First-principles data

LaPdGa2Ge (space group C2)
functional: PBEsol
remark: doubtful: it relaxed to a cell whose proportions differ from the given one's by over 8%
cell volume V: 191.5 Å³
number of formula units Z: 2

intermetallic Rh2AuGa (space group P4/mmm, tetragonal)
functional: r2SCAN
unit cell volume (4 atoms): 58.64 Å³

Ba3SnO5 (space group P4/ncc)
functional: HSE06
unit-cell volume (36 atoms): 716.8 Å³

MgZnGe (space group F-43m)
functional: r2SCAN
unit-cell volume (Z = 4): 222.1 Å³

LaPd3Au2 (space group P6/mmm)
functional: AM05
conventional cell volume: 113.2 Å³
number of formula units Z: 1

GaSiAsO5 (space group P2_1/c, monoclinic)
functional: r2SCAN+rVV10
unit-cell volume (Z = 4): 440.0 Å³

titanium molybdenum germanide TiMoGe2 (space group P4mm, tetragonal)
functional: PBEsol
cell volume: 60.80 Å³
number of atoms in the cell: 4

cobalt nickel titanium arsenide CoNi2Ti2As4 (space group Cmce, orthorhombic)
functional: PBE
unit cell volume: 521.6 Å³
number of formula units Z: 4
volume per atom: 14.49 Å³